Simulation summary

At the DFT (PBEsol) level, tetragonal H2Hf shows a lowest optical phonon at the zone centre (negative if imaginary) of 1091 cm⁻¹, a mean linear thermal expansion coefficient at 300 K of 5.525 10⁻⁶/K, a mean Grüneisen parameter at 300 K of 1.342, a heat capacity at constant pressure at 300 K of 29.481 J/(mol K) and an entropy at 298.15 K of 40.92 J/(mol K).
In the lab, BCr (Cmcm) shows a heat capacity of 8.561 cal/(mol K) (298 K) and a standard entropy of 24.1 J/(mol K) (298 K). In the lab, BCr (BCr type, Cmcm) shows a linear thermal expansion coefficient of 12.3 10⁻⁶/K. According to DFT (PBEsol), tetragonal BCr has a lowest optical phonon at the zone centre (negative if imaginary) of 198.1 cm⁻¹, a mean linear thermal expansion coefficient at 300 K of 5.463 10⁻⁶/K, a mean Grüneisen parameter at 300 K of 1.520, a heat capacity at constant pressure at 300 K of 34.26 J/(mol K) and an entropy at 298.15 K of 26.30 J/(mol K).
At the a learned potential, quasi-harmonic to first order, at constant pressure, on a structure that the potential relaxed and DFT didn't level, strontium magnesium nickel nitride (Sr2MgNi3N3) (space group Amm2) shows a heat capacity at constant pressure at 300 K by a learned potential of 184.5 J/(mol K).
At the PBEsol, quasi-harmonic to first order, at constant pressure, with the electrons' part, if any level, Al2P3Si5 (space group I-4m2) shows a heat capacity at constant pressure at 300 K by PBEsol of 208 J/(mol K).
At the PET-OMAD-S (machine-learned potential) level, potassium scandium oxide (KScO2) (space group R-3m) shows an entropy at 298.15 K of 83.48 J/(mol K).
At the PBEsol, harmonic level, the Na-Ga compound NaGa2 (space group Imma) shows a ratio of the lowest phonon gap's upper edge to its lower (1 if there is no gap) by PBEsol of 1, a zero-point energy by PBEsol of 24.4 meV per atom and a vibrational entropy at 298 K by PBEsol of 116.7 J/(mol K).
According to DFT (PBEsol), beryllium cadmium zinc telluride (BeCdZnTe3) (space group P3m1) has a lowest optical phonon at the zone centre (negative if imaginary) of 30.85 cm⁻¹, a mean linear thermal expansion coefficient at 300 K of 6.405 10⁻⁶/K, a thermal expansion coefficient across the c axis at 300 K of 7.123 10⁻⁶/K, a thermal expansion coefficient along the c axis at 300 K of 4.968 10⁻⁶/K, a mean Grüneisen parameter at 300 K of 0.670 and a heat capacity at constant pressure at 300 K of 140.46 J/(mol K).
Experimentally, ZrAl2 (P63/mmc) has a melting point of 1645 °C (congruent). At the PET-MAD corrected by r2SCAN, by thermodynamic integration level, C14 ZrAl2 (space group P63/mmc) shows a melting point of 2076 K, a heat of fusion by a potential corrected by DFT of 107.4 kJ/mol and a change of volume on melting by a potential corrected by DFT of 9.8 %.
Experiment gives CaS (Fm-3m) at ambient pressure a heat capacity of 47.4 J/(mol K) (single crystal, 298 K) and a standard entropy of 13.5 cal/(mol K) (crystalline solid, 298.15 K, low-temperature calorimetry). Experiment gives CaS (rock salt, Fm-3m) at ambient pressure a linear thermal expansion coefficient of 17 10⁻⁶/K (298 K). At the DFT (PBE) level, rock-salt CaS (P = 4 GPa) shows a mean linear thermal expansion coefficient at 300 K of 10.81 10⁻⁶/K, a mean Grüneisen parameter at 300 K of 1.372, a heat capacity at constant pressure at 300 K of 46.18 J/(mol K) and an entropy at 298.15 K of 53.62 J/(mol K).
At the PBEsol, quasi-harmonic to first order, at constant pressure, with the electrons' part, if any level, CSi3Tc2Ti3 (space group P63/mcm) shows a heat capacity at constant pressure at 300 K by PBEsol of 193.5 J/(mol K).
As measured, O4SrW (I41/a) has a linear thermal expansion coefficient of 10.5 10⁻⁶/K (scheelite, single crystal, along a), a heat capacity of 31.413 cal/(mol K) (298 K) and a standard entropy of 138 J/(mol K) (tetragonal). According to DFT (PBEsol), scheelite O4SrW has a lowest optical phonon at the zone centre (negative if imaginary) of 67.46 cm⁻¹, a mean linear thermal expansion coefficient at 300 K of 11.75 10⁻⁶/K, a mean Grüneisen parameter at 300 K of 1.136, a heat capacity at constant pressure at 300 K of 116.58 J/(mol K) and an entropy at 298.15 K of 141.78 J/(mol K).
According to a learned potential, harmonic, on a structure that the potential relaxed and DFT didn't, ordered Hf0.8Zr0.2H (space group P42/m) (element: H) has a ratio of the lowest phonon gap's upper edge to its lower (1 if there is no gap) by a learned potential of 5.44, a zero-point energy by a learned potential of 132.3 meV per atom, a vibrational entropy at 298 K by a learned potential of 41.4 J/(mol K), a mean frequency of H's vibrations by a learned potential of 1302 cm⁻¹ and a root-mean-square displacement of H along one axis at 298 K by a learned potential of 0.127 Å.